Computed values

| Crystal | Symmetry | Method | Result |
|---|---|---|---|
| AlCu4Ti | Cmmm, No. 65 | MACE-MPA-0 (machine-learned potential) | conventional cell volume (12 atoms) 155.5 Å³ |
| NaSr2IrO6 | P21/c | DFT-r2SCAN | volume of the unit cell (Z = 2) 268.4 Å³ |